the study of a defect in DD-RSH-CAM (with r2SCAN's lattice and size correction) run on Ag2SiTe4Zn (I-4), interstitial H atom finished: defect's donor level by DD-RSH-CAM, below the conduction-band bottom = 1.09 eV, defect's acceptor level by DD-RSH-CAM, above the valence-band top = 0.81 eV, defect's deepest level by DD-RSH-CAM, from the nearer band edge = 0.81 eV, formation energy of interstitial H⁺ at the valence-band top, from H2 gas, by DD-RSH-CAM = 0.99 eV
the study of a defect in DD-RSH-CAM (with r2SCAN+rVV10's lattice and size correction) run on Ba2AsS3I (Pnma), S on I's site finished: defect's donor level by DD-RSH-CAM, below the conduction-band bottom = 2.48 eV, defect's acceptor level by DD-RSH-CAM, above the valence-band top = 1.64 eV, defect's deepest level by DD-RSH-CAM, from the nearer band edge = 1.64 eV
a hydrogen-like model (on r2SCAN's band mass) run on GaN4SbZn2 (Pmn2_1), N-site vacancy (remark: a hydrogen-like estimate) finished: defect's donor level by DD-RSH-CAM, below the conduction-band bottom = 0.01 eV, distance of the anion vacancy's deepest level from a band edge, by DD-RSH-CAM = 0.01 eV